DFT results

Hf3WN6 in Ibca was studied in r²SCAN, where its unit-cell volume (Z = 8) equals 976.8 Å³.
Hf2OsC in R-3m was studied in r²SCAN, where its unit-cell volume (hexagonal axes, Z = 3) equals 181.8 Å³ and its volume per atom equals 15.15 Å³.
Within r²SCAN+U, MnHfO3 in P6_3cm is found to have a volume of the unit cell (Z = 6) of 362.1 Å³.
Mg3Ni7B2 in R-3m was studied in r²SCAN, where its unit cell volume (hexagonal axes) equals 418.3 Å³ and its number of formula units Z equals 3.
ordered RuAl2.25In0.75 in P2/m was studied in PET-OMAD-S (machine-learned potential), where its cell volume (16 atoms) equals 290.3 Å³ and its volume per atom equals 18.14 Å³.
MoW2Ge3Si3 in Amm2 was studied in r²SCAN, where its cell volume (Z = 4) equals 511.8 Å³.
Within r²SCAN, AuAlS2 in R-3m is found to have a unit cell volume (hexagonal axes, Z = 3) of 232.6 Å³.
Within MACE-MPA-0 (machine-learned potential), MgZr2C in P6_3/mmc is found to have a unit-cell volume of 151.4 Å³ and a number of atoms in the cell of 8.
Within HSE, Ti2V3Mo2 in C2/m is found to have a cell volume of 204.7 Å³ and a number of atoms in the cell of 14.
Within GGA-PBEsol, Co3AgAl4 in P4/mmm is found to have a unit cell volume (Z = 1) of 99.38 Å³.
Within r²SCAN+rVV10, Eu4P2I3 in P-3m1 is found to have a cell volume (Z = 1) of 297.8 Å³.
Within rVV10, WPtS3Se in Cm is found to have a unit-cell volume (Z = 2) of 245.1 Å³ and a volume per atom of 20.42 Å³.
BaAg2O2 in I4_1/amd was studied in r²SCAN+rVV10, where its unit-cell volume (20 atoms) equals 362.2 Å³.
CaHfN2 in R-3m was studied in PET-MAD-S 1.6 (machine-learned potential), where its volume of the conventional unit cell (hexagonal axes, 12 atoms) equals 154.7 Å³.
Rh3CoGa4 in P4/mmm was studied in GGA-PBEsol, where its unit cell volume equals 103.6 Å³, its number of formula units Z equals 1 and its volume per atom equals 12.95 Å³.
Within r²SCAN, ZrTa3C4 in I4/mmm is found to have a unit-cell volume of 184.2 Å³ and a number of formula units Z of 2.
LaAsO4 in P2_1/c was studied in r²SCAN+rVV10, where its volume of the unit cell (Z = 4) equals 308.9 Å³.
Within PET-OMat-S (machine-learned potential), B1 NdP is found to have a unit cell volume (Z = 4) of 204.8 Å³.
Within DFT-LDA, InTe in P63/mmc is found to have a volume of the conventional unit cell of 276.0 Å³, a number of formula units Z of 4 and a volume per atom of 34.50 Å³.
Within GGA-PBEsol, A15 Ta3Au is found to have a volume of the conventional unit cell of 138.8 Å³, a number of atoms in the cell of 8 and a volume per atom of 17.35 Å³.
CaSr2As2 in P-3m1 was studied in r²SCAN, where its volume of the unit cell (5 atoms) equals 155.6 Å³.
Within MACE-MPA-0 (machine-learned potential), tetragonal BaTiO3 in P4mm is found to have a cell volume (Z = 1) of 67.20 Å³.
Within optB88-vdW, Sr5CaSnGeO2 in Amm2 is found to have a cell volume V (20 atoms) of 511.3 Å³.
Within r²SCAN+rVV10, Ti6ZnSb in Pm-3 is found to have a unit cell volume of 134.6 Å³, a number of atoms in the cell of 8 and a volume per atom of 16.82 Å³.
Within PET-OMAD-S (machine-learned potential), TaNb3C2N2 in Pmm2 is found to have a volume of the unit cell of 87.73 Å³, a number of formula units Z of 1 and a volume per atom of 10.97 Å³.
Ti3Ru2OsP3 in Amm2 was studied in r²SCAN+rVV10, where its unit cell volume equals 245.2 Å³ and its number of formula units Z equals 2.
Within r²SCAN, HfZrN2IBr in P2 is found to have a cell volume of 578.6 Å³, a number of formula units Z of 4 and a volume per atom of 24.11 Å³.
Within HSE, Cs2AuScH6 in Cm is found to have a volume of the unit cell (Z = 2) of 458.0 Å³.
Mg2Ga2Te5 in P-3m1 was studied in r²SCAN+rVV10, where its cell volume V equals 266.9 Å³, its number of atoms in the cell equals 9 and its volume per atom equals 29.66 Å³.
Hg12Cd11TiO24 in C2/m was studied in r²SCAN, where its cell volume (Z = 2) equals 1555 Å³.
Sc3Rh3Fe2CoCd3 in Imm2 was studied in r²SCAN (remark: doubtful: it relaxed to a cell whose proportions differ from the given one's by over 8%), where its cell volume V equals 390.0 Å³ and its number of formula units Z equals 2.
Within r²SCAN+U, Ba3Cu3Sc4O12 in I4/mcm is found to have a unit cell volume of 1191 Å³, a number of formula units Z of 4 and a volume per atom of 13.53 Å³.